Simulation summary

r²SCAN+rVV10 predicts that Rb8As2Te (Immm) has a calculated direct band gap with SOC of 0.69 eV. DFT-r2SCAN gives La3Zn3Ge2SbO14 (P321) a calculated direct band gap with SOC of 3.65 eV. r²SCAN+rVV10 predicts that HgBeTe2 (Pna2_1) has a calculated direct band gap with SOC of 1.16 eV. r²SCAN+rVV10 gives C10H12N2O11S2U (P-1) a calculated direct band gap with SOC of 2.20 eV. DFT-r2SCAN predicts that LiBiCdF6 (P-31c) has a calculated direct band gap with SOC of 4.27 eV. DFT-r2SCAN predicts that ordered BaW0.5Mo0.5O4 (I-4) has a calculated direct band gap with SOC of 4.64 eV. r²SCAN+rVV10 predicts that Tl2Ag2GeTe4 (Fmm2) has a calculated direct band gap with SOC of 0.40 eV. DFT-r2SCAN predicts that Rb10Au4O3 (I4/mmm) has a calculated direct band gap with SOC of 0.42 eV. r²SCAN+rVV10 predicts that BaTcO4I (C2/m) has a calculated direct band gap with SOC of 0.70 eV. DFT-r2SCAN gives ordered Hf0.5Ti0.5IrSb (Pm) a calculated direct band gap with SOC of 1.16 eV. DFT-r2SCAN predicts that Ra2LuAsO6 (Fm-3m) has a calculated direct band gap with SOC of 3.37 eV. r²SCAN+rVV10 gives Ir2S2BrCl (Pmm2) a calculated direct band gap with SOC of 0.45 eV.